DFT results

Q: What does r2SCAN meta-GGA give for Rh₂LaSbAs (P4/nmm, #129)?
A: The energy above the convex hull is 0.0 meV per atom, the cohesive energy (E_coh) is 5.08 eV per atom, the N(E_F) is 0.52 per eV per atom, the unenhanced Sommerfeld coefficient γ is 6.20 mJ/(mol K²), the ρ is 8.87 g/cm^3 and the ΔE_f with SOC is -1.035 eV per atom.

Q: What does r2SCAN meta-GGA give for Ga₄HgP₄Se (R3m, #160)?
A: The heat capacity C_v at 50 K is 64 J/(mol K), the heat capacity C_v at 100 K is 128 J/(mol K), the heat capacity C_v at 200 K is 198 J/(mol K), the heat capacity C_v at 298 K is 223 J/(mol K), the heat capacity C_v at 600 K is 242 J/(mol K) and the heat capacity C_v at 1000 K is 247 J/(mol K).

Task: estimate the r2SCAN meta-GGA result for K₃CuC₄N₄ (R3c, #161).
Answer: heat capacity C_v at 50 K 80 J/(mol K), heat capacity C_v at 100 K 150 J/(mol K), heat capacity C_v at 200 K 217 J/(mol K), heat capacity C_v at 298 K 241 J/(mol K), heat capacity C_v at 600 K 264 J/(mol K) and heat capacity C_v at 1000 K 280 J/(mol K)

Q: What does PBEsol+DMFT give for AlV₂ (Fmmm, #69)?
A: The linear specific heat coefficient γ is 7.182 mJ/(mol K²).

Q: What does PET-MAD, harmonic, on a structure that the potential relaxed and DFT didn't give for Ta2SiO7 (C2)?
A: The upper edge divided by lower edge of the lowest-frequency gap in the phonon spectrum computed with a machine-learning force field (1 without a gap) is 1.01, the ZPE (MLIP) is 78.1 meV per atom and the MLIP vibrational entropy S_vib at 298 K is 182 J/(mol K).

Q: What does r2SCAN meta-GGA give for InAg₂Mg₂Sr (P3̄m1, #164)?
A: The energy above the convex hull is 118 meV per atom, the cohesive energy (E_coh) is 2.44 eV per atom, the N(E_F) is 0.41 per eV per atom, the unenhanced Sommerfeld coefficient γ is 5.88 mJ/(mol K²) and the ρ is 5.35 g/cm^3.

Task: estimate the PET-OMat, harmonic, at constant volume, on a structure that the potential relaxed and DFT didn't result for TiPdS₂ (C2/m, #12).
Answer: harmonic heat capacity at 298 K by a learned potential 91.6 J/(mol K)

Task: estimate the PBEsol+DMFT result for a Co₃Rh(110) slab (P4/mmm, #123) (5.4 Å slab).
Answer: linear specific heat coefficient γ 81.48 mJ/(mol K²)